DFT results

Compound & Space group & Functional & Remark & Result \\
\hline
tetragonal SnGe$_{2}$SiTe$_{8}$ & P$\bar{4}$ & GGA-PBEsol & - & volume 33.3 Å³/atom \\
hexagonal Y$_{3}$CuGeSe$_{7}$ & P6$_{3}$ & r2SCAN+SOC & - & undoped conductivity over relaxation time (900 K) 0.0011 ×10¹⁸ per Ω m s \\
Mo3RuBe8 & P3m1 & r²SCAN & - & mean interband ε2 from 800 to 2500 nm 49 \\
trigonal TaCrN & P31m & DFT-LDA & doubtful: it includes the strain energy of another functional's geometry & formation energy -0.99 eV/atom \\